Calculated properties

DFT (r2SCAN) gives orthorhombic Cu5Ni6Zn in Immm, no. 71 an avg. Bader charge (Ni) of -0.07 e, an avg. Bader charge (Cu) of 0.02 e and an avg. Bader charge (Zn) of 0.30 e.

DFT (r2SCAN) gives orthorhombic AgAs4NiSr2 in Amm2, no. 38 an avg. Bader charge (Sr) of 1.44 e, an avg. Bader charge (Ni) of -0.01 e, an avg. Bader charge (Ag) of -0.16 e and an avg. Bader charge (As) of -0.68 e.

DFT (r2SCAN) gives tetragonal NbPt8 in I4/mmm, no. 139 an avg. Bader charge (Nb) of 1.80 e and an avg. Bader charge (Pt) of -0.22 e.

r2SCAN+rVV10 predicts that monoclinic As2K3S8Y in C2/c, no. 15 has an avg. Bader charge (K) of 0.84 e, an avg. Bader charge (Y) of 2.04 e, an avg. Bader charge (As) of 1.21 e and an avg. Bader charge (S) of -0.87 e.

DFT (r2SCAN) gives hexagonal Mg3PtY3Zn2 in P-62m, no. 189 an avg. Bader charge (Y) of 1.54 e, an avg. Bader charge (Mg) of 1.34 e, an avg. Bader charge (Pt) of -3.76 e and an avg. Bader charge (Zn) of -2.44 e.

r2SCAN+U gives triclinic Al3FeNa4O8 in P1, no. 1 an avg. Bader charge (Na) of 0.87 e, an avg. Bader charge (Fe) of 1.81 e, an avg. Bader charge (Al) of 2.56 e and an avg. Bader charge (O) of -1.62 e.

r2SCAN+rVV10 predicts that orthorhombic Bi2La5Ru in Pnma, no. 62 has an avg. Bader charge (La) of 1.09 e, an avg. Bader charge (Ru) of -2.04 e and an avg. Bader charge (Bi) of -1.70 e.

r2SCAN+rVV10 predicts that monoclinic AuBr5Tl2 in C2/m, no. 12 has an avg. Bader charge (Tl) of 0.68 e, an avg. Bader charge (Au) of 0.51 e and an avg. Bader charge (Br) of -0.38 e.

DFT (r2SCAN) gives orthorhombic AsCoMn in Pnma, no. 62 an avg. Bader charge (Mn) of 0.87 e, an avg. Bader charge (Co) of -0.04 e and an avg. Bader charge (As) of -0.83 e.

DFT (r2SCAN) predicts that paraelectric H2O4PRb in I-42d, no. 122 has an avg. Bader charge (Rb) of 0.90 e, an avg. Bader charge (H) of 0.67 e, an avg. Bader charge (P) of 3.88 e and an avg. Bader charge (O) of -1.53 e.

DFT (r2SCAN) gives trigonal CCrGeTi in P-3m1, no. 164 an avg. Bader charge (Ti) of 1.53 e, an avg. Bader charge (Cr) of 1.12 e, an avg. Bader charge (Ge) of -0.84 e and an avg. Bader charge (C) of -1.81 e.

DFT (r2SCAN) gives monoclinic AlH6LiMn in P2_1/c, no. 14 an avg. Bader charge (Li) of 0.91 e, an avg. Bader charge (Mn) of 0.65 e, an avg. Bader charge (Al) of 2.35 e and an avg. Bader charge (H) of -0.65 e.

DFT (r2SCAN) predicts that monoclinic C3Hf2S3Zr4 in C2/c, no. 15 has an avg. Bader charge (Hf) of 1.89 e, an avg. Bader charge (Zr) of 1.80 e, an avg. Bader charge (C) of -2.24 e and an avg. Bader charge (S) of -1.42 e.

DFT (r2SCAN) predicts that CrRh4 in I4/mmm has an avg. Bader charge (Cr) of 0.85 e and an avg. Bader charge (Rh) of -0.21 e.

r2SCAN+rVV10 gives Sr2Ca3Sb3 in P63/mcm an avg. Bader charge (Sr) of 1.34 e, an avg. Bader charge (Ca) of 1.29 e and an avg. Bader charge (Sb) of -2.14 e.

DFT (r2SCAN) predicts that tetragonal MoRh6Sc in P4/mmm, no. 123 has an avg. Bader charge (Sc) of 1.60 e, an avg. Bader charge (Mo) of 1.05 e and an avg. Bader charge (Rh) of -0.44 e.

DFT (r2SCAN) gives tetragonal Al2BaGa2 in I4/mmm, no. 139 an avg. Bader charge (Ba) of 1.19 e, an avg. Bader charge (Ga) of -1.02 e and an avg. Bader charge (Al) of 0.43 e.

DFT (r2SCAN) predicts that tetragonal CCo4Mn2Zn2 in I4/mmm, no. 139 has an avg. Bader charge (Mn) of 0.61 e, an avg. Bader charge (Co) of 0.00 e, an avg. Bader charge (Zn) of 0.04 e and an avg. Bader charge (C) of -1.29 e.

DFT (r2SCAN) gives tetragonal As4CuNi3Sr2 in P-4m2, no. 115 an avg. Bader charge (Sr) of 1.38 e, an avg. Bader charge (Ni) of -0.09 e, an avg. Bader charge (Cu) of 0.10 e and an avg. Bader charge (As) of -0.65 e.

DFT (r2SCAN) gives trigonal BaO6PdSe in P312, no. 149 an avg. Bader charge (Ba) of 1.71 e, an avg. Bader charge (Pd) of 1.51 e, an avg. Bader charge (Se) of 2.86 e and an avg. Bader charge (O) of -1.01 e.

DFT (r2SCAN) predicts that hexagonal Al3MgSc5 in P6_3/mcm, no. 193 has an avg. Bader charge (Sc) of 1.24 e and an avg. Bader charge (Al) of -2.45 e.

DFT (r2SCAN) predicts that orthorhombic Ag3Ca2F7 in Cmc2_1, no. 36 has an avg. Bader charge (Ag) of 0.75 e, an avg. Bader charge (Ca) of 1.68 e and an avg. Bader charge (F) of -0.80 e.

r2SCAN+rVV10 gives triclinic C15H9Br3N2O2 in P1, no. 1 an avg. Bader charge (C) of 0.26 e, an avg. Bader charge (H) of 0.14 e, an avg. Bader charge (O) of -1.23 e, an avg. Bader charge (N) of -1.33 e and an avg. Bader charge (Br) of -0.02 e.

DFT (r2SCAN) gives hexagonal Pb3Sc5 in P6_3/mcm, no. 193 an avg. Bader charge (Sc) of 1.30 e and an avg. Bader charge (Pb) of -2.16 e.

DFT (r2SCAN) gives MgPd3Zn3 in R-3m an avg. Bader charge (Mg) of 1.58 e, an avg. Bader charge (Pd) of -0.85 e and an avg. Bader charge (Zn) of 0.33 e.

DFT (r2SCAN) predicts that KNaCeF6 in P-3 has an avg. Bader charge (K) of 0.90 e, an avg. Bader charge (Na) of 0.91 e, an avg. Bader charge (Ce) of 2.68 e and an avg. Bader charge (F) of -0.75 e.

DFT (r2SCAN) predicts that tetragonal AuCa2Rh4Sb3 in P-4m2, no. 115 has an avg. Bader charge (Ca) of 1.45 e, an avg. Bader charge (Rh) of -0.68 e, an avg. Bader charge (Au) of -0.56 e and an avg. Bader charge (Sb) of 0.13 e.

DFT (r2SCAN) predicts that Mg2PdAu in P4/mmm has an avg. Bader charge (Mg) of 1.60 e, an avg. Bader charge (Pd) of -1.63 e and an avg. Bader charge (Au) of -1.57 e.

r2SCAN+rVV10 gives monoclinic AlS4ThTl in P2_1/m, no. 11 an avg. Bader charge (Tl) of 0.70 e, an avg. Bader charge (Al) of 2.34 e, an avg. Bader charge (Th) of 2.39 e and an avg. Bader charge (S) of -1.36 e.

DFT (r2SCAN) predicts that rhombohedral Ni7Pr2 in R-3m, no. 166 has an avg. Bader charge (Pr) of 1.37 e and an avg. Bader charge (Ni) of -0.39 e.

DFT (r2SCAN) gives rhombohedral Mg2RhZn3 in R-3m, no. 166 an avg. Bader charge (Mg) of 1.56 e, an avg. Bader charge (Rh) of -1.84 e and an avg. Bader charge (Zn) of -0.43 e.

DFT (r2SCAN) predicts that Nd2MoTe4O14 in P-1 has an avg. Bader charge (Nd) of 2.32 e, an avg. Bader charge (Mo) of 2.70 e, an avg. Bader charge (Te) of 2.41 e and an avg. Bader charge (O) of -1.21 e.